| Formula | Space group | Case | Theory | Remark | Result | experiment |
|---|---|---|---|---|---|---|
| NaGdSe2 | R-3m | - | r²SCAN50 | - | theoretical bandgap energy 4.7 eV | - |
| Ca2La3Pt2 | C2/m | - | r²SCAN | - | bulk modulus B0 35 GPa | - |
| Ag₂SiTe₃ | Cc | - | r²SCAN+rVV10 | - | Pugh's ratio B/G 3.22; speed of sound (longitudinal) 3.04 km s⁻¹; speed of sound (transverse waves) 1.43 km s⁻¹; Debye-averaged speed of sound 1.61 km s⁻¹; ΘD 154 K; minimum phonon thermal conductivity 0.34 W/m-K | - |
| D022 VNi₃ | - | +3.38% shear strain between [100] and [001] | r²SCAN | - | density of states within about 0.2 eV of the Fermi energy 0.617 states/eV per atom; average vF 2.902 10⁵ m/s; strain-induced change in total energy 5.869 meV/atom; τ 5.116 GPa | - |
| VCrGaN | P-3m1 | - | r²SCAN | - | theoretical bandgap energy 0.0 eV | - |
| B2 ScPt | Pm3̄m | - | r²SCAN | without LO-TO splitting | highest optical phonon frequency at Γ 159 cm-1 | - |
| Ba₂PdAs₂ | C2/m | (201̄) surface plane, As termination above Ba | r²SCAN+rVV10 | - | WF 3.0 eV | - |
| V(CO₃)₂ | C2/c | - | r²SCAN+U | - | average spin moment per V atom including induced moments 1 μB | - |
| monticellite (CaMgSiO4) | Pnma | - | r²SCAN | - | E above hull 0.0 meV/atom; energy of cohesion 6.05 eV atom⁻¹; mass per unit volume 3.06 g/cc | density = 3.016 g/cm³ (monticellite) |
| SrGaAlSe₄ | P4/nbm | at 600 K | r²SCAN+rVV10 | - | lattice thermal conductivity κL of an individual 100 nm crystallite along the a axis 0.87 W/m-K; lattice thermal conductivity along the b axis within a single 100 nm grain 0.87 W/m-K; κL along c in a single 100 nm grain 1.8 W/m-K | - |
| C7H6N2O3 | P21/c | - | r²SCAN+rVV10 | - | average electron effective mass 3.60 m_e | - |
| Li₃MoO₃F₃ | R3 | - | PBEsol | - | lowest optical-branch frequency at the BZ center (negative for an imaginary mode) 153.6 cm-1; mean clamped-ion dielectric constant 3.002; n_avg (long-wavelength limit, mean over directions) 1.733; optical birefringence (extraordinary minus ordinary) -0.138 | - |
| body-centered tetragonal In | - | - | vdW-DF2 | - | lattice parameter a 3.432 Å; c-axis lattice parameter 5.589 Å | a = 4.598 Å (tetragonal, 298 K, face-centred cell) |
| MgCrVS₄ | Imma | - | r²SCAN | - | a-axis hole mass mh,a 0.96 m_e; m*h,∥c 2.3 m_e; hole effective mass along the b axis 5.1 m_e | - |
| Bi₃HfGe₅BO₁₈ | P1 | - | r²SCANh | - | theoretical bandgap energy 4.3 eV | - |
| NaUO(PO₄) | C2/c | - | r²SCAN+U | - | U 6d orbital occupancy per atom 1.4; centroid of the occupied U 6d PDOS (E_VBM = 0) -5.36 eV; U 5f orbital occupancy per atom 2.8; centroid of the occupied U 5f PDOS (E_VBM = 0) -0.98 eV; P 3p orbital occupancy per atom 1.0; centroid of the occupied P 3p PDOS (E_VBM = 0) -7.22 eV | - |
| LaTiGe | I4/mmm | - | r²SCAN | - | CIE 1976 lightness 72; CIE 1976 a* coordinate 2; CIELAB b* 1; chroma (C*ab) 3 | - |
| Li₃Sc₃GeS₈ | R3̄m | - | r²SCAN | - | lithium electric field gradient (Vzz) 0.018 ×10²¹ V/m²; asymmetry parameter of the electric field gradient at Li 0.14; magnitude of the Li quadrupole coupling constant 0.018 MHz; position of the highest-frequency peak in the lithium NQR spectrum 0.009 MHz; scandium electric field gradient (Vzz) 1.09 ×10²¹ V/m²; asymmetry parameter of the electric field gradient at Sc 0.23 | - |
| SrCaMgAs₂ | Cmc2₁ | - | r²SCAN+rVV10 | - | formation energy per atom -1.3 eV atom⁻¹ | - |
| CaYAu₅Ga₂ | P4/mmm | - | r²SCAN | - | ωp 5.38 eV; rms band velocity at the Fermi level 7.56 ×10⁵ m/s; ρλ 13.7 ×10⁻¹⁶ Ω m²; smallest principal plasma frequency 5.03 eV; maximum plasma frequency 5.54 eV; best-axis ρλ 13.0 ×10⁻¹⁶ Ω m² | - |
| V2Pt | Fmmm | - | r²SCAN | - | interband imaginary permittivity ε″ at 3 eV 28; interband imaginary permittivity ε″ at 5 eV 7.5 | - |
| CaMnO₃ | Cmcm | - | r²SCAN+U | - | maximum spin moment within an atomic sphere 2.53 μB; altermagnetic stabilisation energy, min E_other − min EAM -0.4 meV per magnetic atom | CaMnO3 (perovskite, Pnma): ordered moment = 2.7 μB (for Mn, 97% of Mn as Mn4+) |
| FeAsP | P2/m | - | r²SCAN | - | theoretical bandgap energy 0.5 eV | - |
| Pt₂Pd₃ | I4/mmm | - | SevenNet-l3i5 (machine-learned potential) | - | average volume per atom 16 A^3/atom | - |